DFT (PBEsol) run on CoPdPt6Ge4 (No. 6) finished: conventional cell volume = 176.9 Å³, number of atoms in the cell = 12